Compound & Symmetry & Functional & Remark & Result \\
\hline
MgCu2-type BaPt$_2$ & - & GGA-PBE & - & conventional cell volume 519.6 Å³; number of atoms in the cell 24 \\
chalcopyrite As$_2$CdSn & I$\bar{4}$2d & optPBE-vdW & - & cell volume 478.3 Å³; number of atoms in the cell 16 \\
Ta-Ti-Rh compound Ta$_2$TiRh$_9$ & P$\bar{3}$m1 & PET-OMat-S (machine-learned potential) & - & cell volume (12 atoms) 175.1 Å³; volume per atom 14.59 Å³ \\
PbCdI4 & P3m1 & revPBE+D3(BJ) & - & cell volume 226.0 Å³; number of atoms in the cell 6 \\
WFeCo2P2 & Pmn21 & MACE-MPA-0 (machine-learned potential) & - & cell volume V (Z = 2) 137.1 Å³; volume per atom 11.43 Å³ \\
Ba$_2$S$_4$Si & Pnma & r²SCAN+rVV10 & - & cell volume V 725.8 Å³; number of atoms in the cell 28; volume per atom 25.92 Å³ \\
Ti$_3$V$_3$Pb$_2$O (titanium vanadium lead oxide) & P1 & r2SCAN meta-GGA & - & unit cell volume (9 atoms) 139.7 Å³; volume per atom 15.52 Å³ \\
Au-Zn-Al compound AuZnAl & F$\bar{4}$3m & r2SCAN meta-GGA & - & volume of the conventional unit cell (12 atoms) 217.2 Å³; volume per atom 18.10 Å³ \\
Co-Cu-Sn compound CoCu$_2$Sn$_2$ & P$\bar{6}$m2 & GGA-PBEsol & - & unit cell volume (Z = 1) 79.14 Å³ \\
SeSi & Fm$\bar{3}$m & vdW-DF & - & cell volume V (Z = 4) 181.6 Å³ \\
CdCl$_2$H$_2$O$_2$Pb & P3m1 & rev-vdW-DF2 & - & cell volume V (Z = 1) 133.5 Å³ \\
β-F$_3$Y & - & B3LYP & - & unit-cell volume (Z = 4) 205.8 Å³ \\
MoZr$_3$O$_8$ (molybdenum zirconium oxide) & C222 & SevenNet-l3i5 (machine-learned potential) & - & unit-cell volume 350.8 Å³; number of formula units Z 2 \\
MnNbF$_6$ (manganese niobium fluoride) & P$\bar{1}$ & r2SCAN meta-GGA & - & conventional cell volume 118.1 Å³; number of atoms in the cell 8; volume per atom 14.76 Å³ \\
Bi16TaNb15O64 & P1 & r2SCAN meta-GGA & - & unit cell volume (96 atoms) 1336 Å³ \\
Sc-Pd-In compound ScPd$_2$In$_2$ & P$\bar{3}$m1 & GGA-PBEsol & - & unit-cell volume 97.45 Å³; number of formula units Z 1; volume per atom 19.49 Å³ \\
InGaO$_3$ (indium gallium oxide) & Cm & GGA-PBEsol & - & conventional cell volume 239.2 Å³; number of formula units Z 4 \\
B2 RuTi & Pm$\bar{3}$m & r2SCAN meta-GGA & - & unit-cell volume 28.97 Å³; number of formula units Z 1; volume per atom 14.49 Å³ \\
Mg$_2$ZrI$_6$ (magnesium zirconium iodide) & P2$_1$/m & r²SCAN+rVV10 & - & conventional cell volume 603.4 Å³; number of atoms in the cell 18; volume per atom 33.52 Å³ \\
GaAl$_2$N$_3$ (gallium aluminum nitride) & Imm2 & r2SCAN meta-GGA & - & unit-cell volume 128.8 Å³; number of formula units Z 2; volume per atom 10.73 Å³ \\
S$_3$SeW$_2$ & Cm & PBE+D3(BJ) & - & unit cell volume 216.3 Å³; number of formula units Z 2 \\
Mo6Co6B & Fd-3m & GGA-PBE & - & unit cell volume (Z = 8) 1292 Å³ \\
Fe-Co-Ru compound FeCo$_2$Ru$_5$ & Cmmm & SevenNet-0 (machine-learned potential) & not the ground state; doubtful: it relaxed to a cell whose proportions differ from the given one's by over 8% & volume of the conventional unit cell 203.9 Å³; number of atoms in the cell 16 \\
ZrSnSe2Te2 & P2/m & rVV10 & - & conventional cell volume 181.3 Å³; number of formula units Z 1 \\
orthorhombic perovskite O$_3$SrZr & Pnma & r²SCAN0 & - & conventional cell volume (20 atoms) 273.8 Å³ \\
Sc-Pt-Ni compound ScPt$_2$Ni & P4/mmm & SevenNet-l3i5 (machine-learned potential) & - & conventional cell volume 60.51 Å³; number of formula units Z 1 \\
4H-Ag & - & DFT-LDA & - & volume of the unit cell 65.33 Å³; number of atoms in the cell 4 \\
BiLaO$_2$Se & Cmcm & HSE06 hybrid DFT & - & conventional cell volume (Z = 4) 386.4 Å³ \\
Co-Pd compound CoPd$_2$ & Immm & GGA-PBEsol & - & cell volume (6 atoms) 80.18 Å³; volume per atom 13.36 Å³ \\
ZrWN$_2$ (zirconium tungsten nitride) & R$\bar{3}$m & r2SCAN meta-GGA & - & cell volume (hexagonal axes) 132.1 Å³; number of atoms in the cell 12 \\
Y-Sn compound YSn & Cmcm & MACE-MPA-0 (machine-learned potential) & - & volume of the unit cell (8 atoms) 221.2 Å³ \\
Na$_2$OsBr$_6$ (sodium osmium bromide) & P2$_1$/c & r²SCAN+rVV10 & - & unit cell volume (18 atoms) 481.3 Å³; volume per atom 26.74 Å³ \\